Calculated properties

| compound | symmetry | method | result |
|---|---|---|---|
| cadmium hafnium tin oxide (Cd$_{4}$HfSnO$_{8}$) | No. 10 | SevenNet-l3i5 (machine-learned potential) | unit cell volume 186.5 Å³; number of formula units Z 1 |
| AuNi intermetallic | No. 221 | r²SCAN+rVV10 | unit cell volume (Z = 1) 27.40 Å³ |